DFT results

Compound; Symmetry; Functional; Bulk elastic modulus [GPa]
SrCaP2; P-62m; r2SCAN+rVV10; 54